r2SCAN+rVV10 predicts that LiSb2F7 [Pnma] has an ω_max of 644 cm-1, a highest longitudinal-optic mode frequency at the Brillouin zone centre of 644 cm-1, a phonon band center of 262 cm-1, an equivalent Debye temperature for the first phonon frequency moment of 502 K, a maximum phonon gap of 24 cm-1 and an E_ZPE of 48.7 meV per atom.

DFT-r2SCAN gives GeSi [Pmma] an ω_max of 486 cm-1, a phonon band center of 263 cm-1, an equivalent Debye temperature for the first phonon frequency moment of 505 K, a maximum phonon gap of 15 cm-1, an E_ZPE of 48.9 meV per atom and a cV(298 K) of 0.425 J/g·K.

r2SCAN+rVV10 gives monoclinic Al2 Se2 Te2 Zn1 [C2, No. 5] an ω_max of 380 cm-1, a highest longitudinal-optic mode frequency at the Brillouin zone centre of 375 cm-1, a phonon band center of 177 cm-1, an equivalent Debye temperature for the first phonon frequency moment of 340 K, a maximum phonon gap of 94 cm-1 and an E_ZPE of 33.0 meV per atom.

r2SCAN+rVV10 gives monoclinic Ca1 K2 Se4 Zr1 [P2/m, No. 10] an ω_max of 263 cm-1, a highest longitudinal-optic mode frequency at the Brillouin zone centre of 263 cm-1, a phonon band center of 138 cm-1, an equivalent Debye temperature for the first phonon frequency moment of 266 K, a maximum phonon gap of 0 cm-1 and an E_ZPE of 25.7 meV per atom.

DFT-r2SCAN predicts that GaV3O9 [C2/c] has an ω_max of 1054 cm-1 and a highest longitudinal-optic mode frequency at the Brillouin zone centre of 1054 cm-1.

r2SCAN+rVV10 gives ZnAl2Te4 [I-4] an ω_max of 344 cm-1, a highest longitudinal-optic mode frequency at the Brillouin zone centre of 338 cm-1, a phonon band center of 160 cm-1, an equivalent Debye temperature for the first phonon frequency moment of 307 K, a maximum phonon gap of 87 cm-1 and an E_ZPE of 29.8 meV per atom.

r2SCAN+rVV10 gives tetragonal Cr1 Cu2 S4 [P-42m, No. 111] an ω_max of 491 cm-1, a highest longitudinal-optic mode frequency at the Brillouin zone centre of 491 cm-1, a phonon band center of 249 cm-1, an equivalent Debye temperature for the first phonon frequency moment of 477 K, a maximum phonon gap of 86 cm-1 and an E_ZPE of 46.2 meV per atom.

r2SCAN+rVV10 predicts that orthorhombic F3 H2 Li1 [Pnma, No. 62] has an ω_max of 2926 cm-1, a highest longitudinal-optic mode frequency at the Brillouin zone centre of 2926 cm-1, a phonon band center of 699 cm-1, an equivalent Debye temperature for the first phonon frequency moment of 1341 K, a maximum phonon gap of 1094 cm-1 and an E_ZPE of 130.0 meV per atom.

r2SCAN+rVV10 gives trigonal F2 O6 S2 Zn1 [P-3, No. 147] an ω_max of 1342 cm-1, a highest longitudinal-optic mode frequency at the Brillouin zone centre of 1342 cm-1, a phonon band center of 495 cm-1, an equivalent Debye temperature for the first phonon frequency moment of 949 K, a maximum phonon gap of 222 cm-1 and an E_ZPE of 92.0 meV per atom.

r2SCAN+rVV10 gives orthorhombic Br1 Cl1 Cs1 H1 [Ima2, No. 46] an ω_max of 1502 cm-1, a highest longitudinal-optic mode frequency at the Brillouin zone centre of 1502 cm-1, a phonon band center of 290 cm-1, an equivalent Debye temperature for the first phonon frequency moment of 556 K, a maximum phonon gap of 559 cm-1 and an E_ZPE of 53.9 meV per atom.

r2SCAN+rVV10 gives Sr3Ca3TiS8 [R-3m] an ω_max of 346 cm-1, a highest longitudinal-optic mode frequency at the Brillouin zone centre of 346 cm-1, a phonon band center of 192 cm-1, an equivalent Debye temperature for the first phonon frequency moment of 369 K, a maximum phonon gap of 0 cm-1 and an E_ZPE of 35.8 meV per atom.

DFT-r2SCAN predicts that WNi4 [I4/m] has an ω_max of 286 cm-1, a phonon band center of 198 cm-1, an equivalent Debye temperature for the first phonon frequency moment of 379 K, a maximum phonon gap of 0 cm-1, an E_ZPE of 36.8 meV per atom and a cV(298 K) of 0.275 J/g·K.

DFT-r2SCAN gives YbCuAl2 [R-3m] an ω_max of 422 cm-1, a phonon band center of 182 cm-1, an equivalent Debye temperature for the first phonon frequency moment of 348 K, a maximum phonon gap of 0 cm-1, an E_ZPE of 33.8 meV per atom and a cV(298 K) of 0.318 J/g·K.

r2SCAN+U predicts that Ta2VO6 [C2/m] has an ω_max of 898 cm-1, a highest longitudinal-optic mode frequency at the Brillouin zone centre of 859 cm-1, a phonon band center of 370 cm-1, an equivalent Debye temperature for the first phonon frequency moment of 710 K, a maximum phonon gap of 41 cm-1 and an E_ZPE of 68.8 meV per atom.

r2SCAN+rVV10 predicts that C4H3AgN2O [P21/c] has an ω_max of 3221 cm-1, a phonon band center of 961 cm-1, an equivalent Debye temperature for the first phonon frequency moment of 1843 K, a maximum phonon gap of 1498 cm-1, an E_ZPE of 178.7 meV per atom and a cV(298 K) of 0.591 J/g·K.

DFT-r2SCAN gives monoclinic Gd11 O24 Y5 [C2, No. 5] an ω_max of 587 cm-1, a highest longitudinal-optic mode frequency at the Brillouin zone centre of 581 cm-1, a phonon band center of 297 cm-1, an equivalent Debye temperature for the first phonon frequency moment of 570 K, a maximum phonon gap of 40 cm-1 and an E_ZPE of 55.3 meV per atom.